Computed values

Crystal  Symmetry  Case  Theory  N(E) within ~0.4 eV of EF [states/eV per atom]
VZn2Ga  P4/mmm  neutral Ga vacancy, 32-atom cell  PBEsol  0.439